- rhombohedral rubidium magnesium hydride in R-3m: r²SCAN shifted to the HSE06 gap RI at 589 nm (polarization ⊥ c) 1.77, refractive index along the c axis at 589 nm 1.79
- Ag3PS4 in Pmn21: r²SCAN shifted to the HSE06 gap refractive index at 589 nm for light polarized along a 2.63, refractive index for 589 nm light polarised parallel to the b-axis 2.64, refractive index along the c axis at 589 nm 2.68